Simulation summary

Rb5N2I4 (space group P2/m) by r2SCAN+rVV10 -> convex hull distance ΔE_hull 24 meV/atom, cohesive energy per atom 3.06 eV atom⁻¹, crystallographic density Dx 3.81 g/cm^3, ΔEf with SOC -1.277 eV atom⁻¹
Pr2NiZrO6 (space group P2_1/c, #14) by r2SCAN+U and HSE06 -> high-frequency relative permittivity 4.42, lattice contribution to the static dielectric constant 16.0, refractive index n 2.10, linear birefringence 0.043, electronic zero-frequency reflectivity R(0) 0.126, clamped-ion polarisability 16.5 Å³ per formula unit
VNiPd14 (space group P4/mmm, #123) by DFT (r2SCAN) -> saturation magnetization 0.10 T
Ba2SiAs2 (space group P21/c) by r2SCAN+rVV10 -> elastic tensor component C46 -5.0 GPa
Cs3Tb2DyS6 (space group C2/m, #12), zirconium at the terbium position (Zr(Tb)) by r2SCAN+rVV10 with HSE06 band edges (remark: further charges may be stable) -> emission FWHM at 300 K for hole capture in charge state 0 0.35 eV
Fe2Co3Ni2 (space group C2/m) by DFT (r2SCAN) -> electronic density of states at the Fermi level N(EF) 0.71 per eV per atom
Co2Al3 (space group I4/mmm, #139), external pressure of 3 GPa by DFT (PBEsol) -> net spin moment 0.2 Bohr magnetons per atom
CoSc2TiO6 (space group R3, #146) by r2SCAN+U -> volume 11 Å^3/atom
KNaMg2Bi2 (space group P4mm), neutral Mg vacancy, 24-atom cell by hybrid DFT (HSE06) -> computed widest gap in the density of states around EF 0.348 eV, computed highest occupied to lowest unoccupied eigenvalue gap 0.000 eV, largest local spin magnetic moment μ_spin 0.000 μB
HfZrSe3Te (space group P3m1, #156), +1% equibiaxial strain in (0001) by rVV10 -> volume 28 Å^3/atom
Li3CeU3Se8 (space group R-3m, #166) by r2SCAN+rVV10 -> saturation magnetization 0.27 T, Fermi-level spin polarization 100 %
Bi2(SeO4)(TeO3)2 (space group C2/c, #15) by DFT (r2SCAN) -> zz component of the Bi electric-field-gradient tensor in its principal axis system -34.2 ×10²¹ V/m², EFG asymmetry parameter η at the Bi site 0.40, modulus of the bismuth nuclear quadrupole coupling e²Qq/h 349 MHz, frequency of the uppermost Bi NQR line 57.5 MHz, zz component of the Te electric-field-gradient tensor in its principal axis system -49.4 ×10²¹ V/m², EFG asymmetry parameter η at the Te site 0.17